First-principles data

Cl4GaI (space group C2/c) was studied in r2SCAN+D4, where its net magnetic moment equals 0.00 μB per atom.